Simulation summary

CaZnGe2 (P-3m1), spin-orbit: if heavy | anisotropic Eliashberg theory in r2SCAN | superconducting temperature by anisotropic Eliashberg theory in r2SCAN, with any correction for spin-orbit coupling: 0.3 K
Ca10MgCd (I4/mmm) | PBEsol | volume: 37 Å³/atom
C₁₄H₁₀O₄S₂ (C2/c) | r2SCAN+rVV10 | electron density of states mass: 5.4 m_e | effective density of conduction states at 300 K: 3.2e+20 per cm³ | distance to the next conduction band: 0.00 eV | hole mass: 2.7 m_e | hole density of states mass: 5.2 m_e | effective density of valence states at 300 K: 3e+20 per cm³
CaV₂O₆ (C2/m), -0.5% uniaxial strain along [001] | PBEsol | energy relative to the unstrained cell: 0.020 meV/atom | uniaxial stress, positive in tension: -0.245 GPa
Ba₂Ag₆In (P3̄m1) | r2SCAN | interband ε2 (3 eV): 5.1 | interband ε2 (5 eV): 4.0
CsCu₂NbTe₄ (C2) | r2SCAN+rVV10 | bulk modulus: 21 GPa
monoclinic Ga₂O₃, complex formed by a lithium-on-gallium substitution and an iron-on-gallium substitution (Li_Ga–Fe_Ga) | HSE06 (remark: shallow levels aren't counted) | highest stable charge: 2 e | lowest stable charge: -2 e
TiNbSi₂As₂ (P4mm) | LDA | formation energy: -0.7 eV/atom